First-principles data

At the GGA-PBEsol level, HfN4Nb2V in #187 shows a lowest ω_opt(Γ) (< 0 if imaginary) of 110.6 cm-1, a phonon contribution to the basal-plane electrical resistivity at 300 K of 21.05 μΩ-cm, a phonon-limited resistivity along the c axis at 300 K of 182.8 μΩ-cm, an e-ph coupling constant of 0.213 and a conduction-electron mean free path at 300 K of 8.398 nm.

According to PBEsol+DMFT at 600 K, BeF4Mn in #63 (double counting: following, kelvin: 600) has a share of the density of states projected onto magnetic ions at the poorer gap edge in dynamical mean-field theory (0 if there is no gap or a wide band sets it) of 0.0 % and a DMFT average long-lived local moment per Mn atom of 4.9 μ_B.

According to r²SCAN, ThTi2Si2C in Pmma has a cell volume per atom of 17 Å^3/atom.

At the GGA-PBEsol level, magnesium chromate (MgCrO4) in #141 shows a lowest ω_opt(Γ) (< 0 if imaginary) of 68.19 cm-1, an average electronic part of the relative permittivity of 4.190 and a mean long-wavelength refractive index of 2.047.